{"compound": "Pm-3m KMgF3(100) on F-43m ZnSe(100)", "method": "r²SCAN+rVV10 with HSE06 band edges", "hole barrier from KMgF3 into ZnSe [eV]": -3.91, "electron barrier from ZnSe into KMgF3 [eV]": 3.55}
{"compound": "orthorhombic Si2CN4(100) with a tetragonal LaOF(100) overlayer", "method": "r²SCAN+rVV10 with HSE06 band edges", "hole barrier from LaOF into Si2CN4 [eV]": -0.74, "electron barrier from Si2CN4 into LaOF [eV]": -0.12}